Simulation summary

SevenNet-l3i5 (machine-learned potential) predicts that AlGa2PSb2 (I-4m2) has an E_f of -0.20 eV atom⁻¹.